Crystal, Symmetry, Case, Functional, Remark, Result
Mn9Mo2Hf, "Cm, No. 8", -, r2SCAN meta-GGA, -, net magnetic moment μ 0.33 μ_B/atom
TaCdLaBaO6, "Cm, No. 8", -, HSE06 hybrid DFT, -, calculated E_g (direct) 5.32 eV; calculated fundamental gap including spin–orbit effects 5.20 eV; calculated minimum vertical band gap in the presence of SOC 5.27 eV
Ir(001) on BaWO4(001) (scheelite structure), -, -, r²SCAN+rVV10, this method failed a lab check: a work of adhesion's change between two substrates, "W_sep 1.00 J/m^2; effective work of adhesion min(W_sep, 2γ_metal) 1.00 J/m^2; Young contact angle θ_Y 136 °"
V3O5, "P2/c, No. 13", "v_V[0] defect, 4g site at (0.13, 0.49, 0.41), under V-rich conditions", r²SCAN+U, -, E_f 4.22 eV
TcRb2BrCl5, "I4mm, No. 107", -, r²SCAN+rVV10, -, Rb 4p orbital occupancy per atom 6.0; centroid of the occupied Rb 4p PDOS (E_VBM = 0) -9.05 eV; Tc 4d orbital occupancy per atom 5.1; centroid of the occupied Tc 4d PDOS (E_VBM = 0) -2.75 eV; Br 4p orbital occupancy per atom 5.4; centroid of the occupied Br 4p PDOS (E_VBM = 0) -1.49 eV
AlGa4Ni3Y2, "P-4m2, No. 115", -, r2SCAN meta-GGA, -, plasma frequency 4.68 eV; Fermi-surface rms average of v_F 5.06 ×10⁵ m/s; ρ_0 × λ 12.0 ×10⁻¹⁶ Ω m²; lowest Drude plasma frequency 2.73 eV; maximum plasma frequency 5.40 eV; product of resistivity and electron mean free path along the most favourable axis 9.09 ×10⁻¹⁶ Ω m²
Na2Zn3Se4O12, "C2/c, No. 15", -, B3LYP, -, E_f -1.28 eV/atom
AgAu4Zn2Al, R-3m, -, r2SCAN meta-GGA, -, cell volume per atom 16.2 A^3/atom
C15H10Cl2N4O2, "P-1, No. 2", -, r²SCAN+rVV10, -, energy separation between the two highest valence bands 0.00 eV
UCuSr2S5, "Cmc2_1, No. 36", -, r2SCAN meta-GGA, -, electron effective mass 9.80 m0
Ga3ZnNi4Y2, "P-4m2, No. 115", -, r2SCAN meta-GGA, -, calculated band gap E_g 0.00 eV
SnAg3Y4, "I4/mmm, No. 139", -, r2SCAN meta-GGA, -, reflectivity (450 nm) 39 %; reflectivity (550 nm) 47 %; reflectivity (633 nm) 50 %; reflectivity (650 nm) 51 %
CaS2C2N2, "C2/c, No. 15", "P_S defect, at the chemical potentials of the host's decomposition phases", r²SCAN with HSE06 band edges, -, defect formation energy at the valence band maximum (q = +3) 1.93 eV; defect formation energy at the valence band maximum (q = +2) 1.93 eV; defect formation energy at the valence band maximum (q = +1) 2.29 eV; defect formation energy at the valence band maximum (q = 0) 3.38 eV; defect formation energy at the valence band maximum (q = -1) 5.54 eV
In2Ag2Ba, "I4/mmm, No. 139", -, r2SCAN meta-GGA, -, shortest Ag–In bond length 2.82 angstrom; shortest Ba–Ag bond length 3.66 angstrom
Mg2Ge2P3N, C2, -, DFT (PBEsol), doubtful, average ε_∞ 9.722; long-wavelength refractive index n_∞ averaged over polarisation directions 3.118
GaHgF6, "P-1, No. 2", -, r2SCAN meta-GGA, -, cell volume per atom 13.3 A^3/atom